[r2SCAN] Ba4MgAg2Pb (I4/mmm): calculated band gap = 0.00 eV
[PBEsol+DMFT at 600 K with a fixed double counting, paramagnetic] FeNiPt2 (P4/mmm), double counting: fixed, kelvin: 600: paramagnet's gap by DMFT = 0.0 eV, paramagnet's largest lasting local moment along one axis by DMFT = 2.8 μB, largest instantaneous local moment along one axis by DMFT = 2.99 μB
[PET-MAD-S 1.6+D3(BJ) (machine-learned potential)] Zn3S2Se (C222), -2.4% uniaxial strain along [010]: energy relative to the unstrained cell = 3.371 meV/atom, uniaxial stress, positive in tension = -2.449 GPa
[r2SCAN] Mg2PtGa (F-43m): volume = 16.0 Å³/atom
[r2SCAN] ScNi2Si3 (I4/mmm): density = 4.86 g/cm³, energy above competing phases = 12 meV/atom, states at Fermi level = 0.37 per eV per atom
[r2SCAN] fcc platinum: electron-phonon coupling constant λ = 0.693, electrons' mean free path at 300 K = 5.085 nm; vs experiment: electron–phonon coupling constant = 0.6 (empirical, from tunnelling, Tc and specific heat)
[HSE06+D3] RbSbO2 (P21/m): calculated band gap = 3.54 eV
[r²SCAN+U] SrAcMnFeO6 (P4/nmm): calculated band gap = 0.00 eV